DFT results

Task: estimate the PBEsol+DMFT result for a (110)-oriented film of Mg-Zr-Ti compound Mg₂ZrTi (about 8 Å thick, with Li for the outermost Mg).
Answer: γ 17.172 mJ/(mol K²)